r2SCAN+rVV10 run on IrO2(110) covered by AlN(10-10) (remark: an idealized interface; this method failed its lab check) finished: inverse interface capacitance (electronic response only) = 1.4 m²/F, added EOT (electronic response only) = 0.5 angstrom
r2SCAN+rVV10 run on Ti(0001) covered by tetragonal HfO2(001) (distorted by relaxation) (remark: carriers leaked into the film; an idealized interface; this method failed its lab check) finished: inverse interface capacitance (electronic response only) = -3.8 m²/F, added EOT (electronic response only) = -1.3 angstrom
r2SCAN+rVV10 run on Ag(100) covered by BaZrO3(100) (remark: an idealized interface; this method failed its lab check) finished: inverse interface capacitance (electronic response only) = 0.4 m²/F, added EOT (electronic response only) = 0.2 angstrom